Simulation summary

[r2SCAN] GeSi15 (space group P-1), (21-1) surface, ending in GeSi15 over GeSi15, from the bulk band edges: surface electron affinity χ = 4.34 eV
[HSE06] Ruddlesden-Popper ZrBa2S4, (001) facet, S termination above Ba, from the bulk band edges: surface electron affinity χ = 3.61 eV
[r2SCAN+rVV10] CaSb2O4 (space group C2/m), two-dimensional structure, 1 layer: surface electron affinity χ = 1.89 eV
[r2SCAN+D3(BJ)] PdBaO3 (space group C2/m), (010) facet, 5.6 Å film: surface electron affinity χ = 3.14 eV
[SCAN] Sc2Te3 (scandium(III) telluride) (space group R-3), (10-10) facet, 8.1 Å film: surface electron affinity χ = 4.57 eV
[r2SCAN] Al2B3O8H (space group Pnma), (001) facet, O termination above 2 Al, from the bulk band edges: surface electron affinity χ = 1.70 eV
[r2SCAN+rVV10] Sb3AsSe6 (space group P2_1/m), (10-1) facet, Se termination above As, Se and Sb, from the bulk band edges: surface electron affinity χ = 4.75 eV
[HSE06] BaIrSbO6 (space group P312), (10-11) surface, ending in 2 O over Sb, from the bulk band edges: surface electron affinity χ = 4.78 eV
[r2SCAN] LaCsP4O12 (space group P2_1), (10-2) facet, half a plane of O termination above O, from the bulk band edges: surface electron affinity χ = 2.53 eV
[r2SCAN+rVV10] HgCdTe2 (space group Pmn21), (110) surface, ending in HgCdTe2 over HgCdTe2, from the bulk band edges: surface electron affinity χ = 4.94 eV
[r2SCAN+D4] ordered InSe0.5S0.5 (space group Pmn2_1), (110) facet, 3.8 Å film: surface electron affinity χ = 4.24 eV
[HSE06] La2O2Te (space group I4/mmm), (001) surface, ending in half a plane of Te over La, from the bulk band edges: surface electron affinity χ = 3.60 eV
[r2SCAN] CuLuS2 (space group P3m1), (10-12) facet, S termination above Cu, from the bulk band edges: surface electron affinity χ = 3.25 eV
[r2SCAN+rVV10] C3H12NNaO8P2 (space group P-1), (101) facet, 2 H (out of H2O) termination above O, Na, H2O, H, O (out of H2O) and H, from the bulk band edges: surface electron affinity χ = 0.41 eV
[v2-sregTM] SrS3 (strontium trisulfide) (space group Aea2), (010) facet, 8.1 Å film: surface electron affinity χ = 3.46 eV
[r2SCAN] Ga2FeSe4 (space group I-4), (001) facet, half a plane of Ga termination above 2 Se, from the bulk band edges: surface electron affinity χ = 4.59 eV
[r2SCAN] AgSnO5As (space group C2/c), (100) facet, O termination above O and AgSnOAs, from the bulk band edges: surface electron affinity χ = 5.27 eV
[HSE06] WSrBa2O6 (space group I4/m), (001) facet, SrWO4 termination above O, from the bulk band edges: surface electron affinity χ = 1.82 eV
[HSE06] Cu2CaF9 (space group P321), (01-11) facet, half a plane of F termination above F and 3 F, from the bulk band edges (remark: The work function lies outside the usual range, so it may be wrong; The electron affinity lies outside the usual range, so it may be wrong): surface electron affinity χ = 8.53 eV
[HLE16] USbAsO6 (space group Cm), two-dimensional structure, 2 layers (remark: doubtful): surface electron affinity χ = 6.62 eV
[r2SCAN] Ca2PtRhO6 (space group C2/m), (010) surface, ending in Ca2PtRhO6 over Ca2PtRhO6, from the bulk band edges: surface electron affinity χ = 4.28 eV